## tetragonal AlMnV4 [P4/mmm], (110)-oriented surface, 8.4 Å slab
PBEsol results
surface energy: 2.51 J/m²

## monoclinic CaGeO8P2 [C2/c], (100)-oriented surface
r²SCAN results
surface energy: 0.87 J/m²